Crystal	Symmetry	Method	Result
Ir2O6Sr	P-31m	r2SCAN with spin–orbit coupling	orbital magnetic moment of iridium with spins along [210] 0.137 μ_B
Zr2FeAg	P4/mmm	r2SCAN with spin–orbit coupling	m_orb(Fe) for M ∥ c 0.038 μ_B
FeMnNbTa	F-43m	r2SCAN with spin–orbit coupling	m_orb(Fe) for M ∥ c 0.034 μ_B; local orbital moment on Mn for spin quantisation along the a axis -0.004 μ_B; local orbital moment on Fe for spin quantisation along the a axis 0.035 μ_B
PRuV	P-62m	r2SCAN with spin–orbit coupling	local orbital moment on Ru for spin quantisation along the a axis 0.004 μ_B; orbital magnetic moment of ruthenium with spins along [120] -0.001 μ_B
CoFeRh	I4mm	r2SCAN with spin–orbit coupling	m_orb(Co) for M ∥ c 0.060 μ_B; local orbital moment on Co for spin quantisation along the a axis 0.063 μ_B
Mn3V2Zr	P4/mmm	r2SCAN with spin–orbit coupling	m_orb(V) for M ∥ c -0.022 μ_B; local orbital moment on V for spin quantisation along the a axis -0.023 μ_B
CCoPtSc2	P4/mmm	r2SCAN with spin–orbit coupling	local orbital moment on Pt for spin quantisation along the a axis 0.033 μ_B; local orbital moment on C for spin quantisation along the a axis 0.003 μ_B
CoLaNiSi2	I-4m2	r2SCAN with spin–orbit coupling	m_orb(Co) for M ∥ c 0.049 μ_B; m_orb(Ni) for M ∥ c 0.020 μ_B; local orbital moment on Co for spin quantisation along the a axis 0.048 μ_B; local orbital moment on Ni for spin quantisation along the a axis 0.008 μ_B
CrCuRh2	Pmmm	r2SCAN with spin–orbit coupling	m_orb(Cu) for M ∥ c 0.005 μ_B; Cu orbital moment for magnetization along the b axis 0.003 μ_B
Co2PdTa	P4/mmm	r2SCAN with spin–orbit coupling	m_orb(Co) for M ∥ c 0.029 μ_B; local orbital moment on Co for spin quantisation along the a axis 0.034 μ_B
F8InNa2V	Cmmm	r2SCAN with spin–orbit coupling	local orbital moment on V for spin quantisation along the a axis -0.047 μ_B; m_orb(V) for M ∥ c -0.032 μ_B
CrF3In	C2/m	r2SCAN with spin–orbit coupling	orbital contribution to the Cr magnetic moment with spins oriented along [0.35 0 1] -0.037 μ_B
Ca3Mn2O6	I4/mmm	r2SCAN with spin–orbit coupling	m_orb(Mn) for M ∥ c -0.023 μ_B
CoNi2Pt	I-4m2	r2SCAN with spin–orbit coupling	m_orb(Co) for M ∥ c 0.088 μ_B; local orbital moment on Co for spin quantisation along the a axis 0.077 μ_B; local orbital moment on Pt for spin quantisation along the a axis 0.098 μ_B
Ta4VFe3	Pmmm	r2SCAN with spin–orbit coupling	orbital contribution to the V magnetic moment with spins oriented along [0 1 0.41] -0.046 μ_B
Cu2FePd6	C2/m	r2SCAN with spin–orbit coupling	Cu orbital moment for magnetization along the b axis 0.003 μ_B